{"compound": "SrCa3Te4", "space_group": "Cmmm", "system": "(221) surface, ending in SrCaTe2 over Ca2Te2, from the bulk band edges", "method": "r2SCAN+rVV10", "valence band maximum below the vacuum level [eV]": 4.6}
{"compound": "beta-Sr2CrO4", "system": "(100) surface, top layer O, then Sr (out of SrO) and SrO, from the bulk band edges", "method": "HSE06", "valence band maximum below the vacuum level [eV]": 4.3}
{"compound": "VRuAs", "space_group": "F-43m", "system": "(311) surface, top layer Ru, then As, from the bulk band edges", "method": "HSE06", "valence band maximum below the vacuum level [eV]": 4.5}
{"compound": "GeSi5", "space_group": "P2/c", "system": "(001) surface, H-capped slab of thickness 4.1 Å", "method": "sX-LDA", "valence band maximum below the vacuum level [eV]": 6.1}